Simulation summary

At the HISS level, NiNbO4 [I41md] shows a net moment per formula unit of 1.00 μB.
According to PBE, LiAl2C2 [P-3m1] has a magnetic moment of 0.00 μB/formula unit.
According to r2SCAN+D4, Li4ThTe4 [P-3m1] has a total magnetic moment of 0.00 μB per formula unit.
At the r²SCAN level, Na2Ba7Si2S7 [P21/m] shows a net moment of 0.00 μB/formula unit.
At the r2SCAN+rVV10 level, HgGeTe [P3m1] shows a magnetic moment of 0.00 μB/formula unit.
According to r²SCAN, TiCrBeB3 [Pbam] (remark: the magnetic order is undecided) has a magnetic moment per formula unit of 1.27 μB.
According to PBEsol, FePt3Pd8 [P2/m] (remark: another spin order may be lower) has a magnetic moment per formula unit of 5.65 μB.
At the r2SCAN+rVV10 level, ScNbC2 [R-3m] shows a total spin moment of 0.00 μB/formula unit.
According to r²SCAN, LaNbGe [P4/nmm] has a net moment per formula unit of 0.67 μB.
According to r²SCAN, Sr20Ta8O39 [P1] (remark: the magnetic order is undecided) has a net magnetic moment per f.u. of 0.00 μ_B.
At the PBE level, L21 Co2FeAl shows a magnetic moment of 4.98 μB per formula unit.
According to HSE06, LiB6C [Amm2] has a M_tot of 0.00 μB per formula unit.